At the GGA-PBEsol level, BaPbTi2O6 [Amm2, no. 38] shows a unit cell volume (20 atoms) of 251.8 Å³.
At the r2SCAN0 level, La2Si3O9 [P63/m] shows a unit cell volume (Z = 2) of 402.4 Å³.
At the GGA-PBE level, SnGe2SiO8 [Pm, no. 6] shows a cell volume (12 atoms) of 121.6 Å³ and a volume per atom of 10.13 Å³.
According to LDA, ZrNi2P2 [P-3m1, no. 164] has a cell volume (Z = 1) of 68.64 Å³.
At the r2SCAN+U level, Ba2NiRhO6 [Fm-3m] shows a cell volume V (Z = 4) of 517.2 Å³ and a volume per atom of 12.93 Å³.
At the GGA-PBE level, Pb2LaIrO6 [R-3] shows a volume of the conventional unit cell (hexagonal axes, 30 atoms) of 464.7 Å³ and a volume per atom of 15.49 Å³.
At the GGA-PBEsol level, GaInB2As4 [P4/mmm, no. 123] shows a conventional cell volume of 136.3 Å³, a number of formula units Z of 1 and a volume per atom of 17.04 Å³.
At the GGA-PBEsol level, fcc Ag shows a unit cell volume of 66.49 Å³ and a number of atoms in the cell of 4.
At the GGA-PBEsol level, Li2Ta5NbO16 [Pc, no. 7] shows a conventional cell volume of 547.0 Å³, a number of atoms in the cell of 48 and a volume per atom of 11.40 Å³.
According to r²SCAN, MgVN2 [R-3m] has a unit cell volume (hexagonal axes) of 110.6 Å³ and a number of atoms in the cell of 12.
At the r²SCAN level, MgZr4Nb5 [P4/mmm, no. 123] shows a conventional cell volume of 205.6 Å³, a number of atoms in the cell of 10 and a volume per atom of 20.56 Å³.
According to r²SCAN, KTbGeS4 [P21, no. 4] has a cell volume of 359.1 Å³ and a number of atoms in the cell of 14.